First-principles data

compound & space group & method & result \\
\hline
C4H12Br4CuN2 & C2/c & r²SCAN+rVV10 & cell volume (92 atoms) 1143 Å³ \\
CrAl12 & Im-3 & DFT-PBEsol & cell volume 414.8 Å³; number of formula units Z 2; volume per atom 15.95 Å³ \\
Cu$_{2}$O$_{2}$S & I$\bar{4}$ & r²SCAN+D4 & cell volume (Z = 4) 282.6 Å³ \\
Sc2NiIrGa4 & Amm2 & DFT (r2SCAN) & cell volume 257.0 Å³; number of atoms in the cell 16 \\
Al5AsSb4 & R3m & hybrid DFT (HSE06) & cell volume (hexagonal axes) 840.9 Å³; number of formula units Z 3 \\
AlHCl & I4/mmm & DFT (r2SCAN) & cell volume 321.6 Å³; number of atoms in the cell 12 \\
ZrV$_{4}$W & F$\bar{4}$3m & MACE-MPA-0 (machine-learned potential) & cell volume 367.3 Å³; number of atoms in the cell 24; volume per atom 15.31 Å³ \\
GeO$_{2}$ & Fm$\bar{3}$m & DFT-PBE & cell volume 112.8 Å³; number of atoms in the cell 12; volume per atom 9.400 Å³ \\
ordered Sn$_{0.5}$Ge$_{0.5}$ & Imm2 & PET-MAD-S 1.6+D3(BJ) (machine-learned potential) & cell volume 458.3 Å³; number of atoms in the cell 16; volume per atom 28.65 Å³ \\
Cu3Au-type ZrIr$_{3}$ & - & vdW-DF2 & cell volume (Z = 1) 67.73 Å³ \\
Li$_{3}$Al$_{2}$GaS$_{6}$ & Cm & DFT-PBEsol & cell volume 417.7 Å³; number of atoms in the cell 24 \\
ordered Sn$_{0.125}$Ge$_{0.125}$Si$_{0.75}$ & R3m & DFT (r2SCAN) & cell volume (hexagonal axes, 24 atoms) 527.8 Å³; volume per atom 21.99 Å³ \\